BeSiAsP (No. 24) was studied in DFT (r2SCAN) (remark: signs depend on the cell's orientation), where its e14 equals -0.18 C/m2, its e25 equals -0.18 C/m2 and its e36 equals -0.16 C/m2.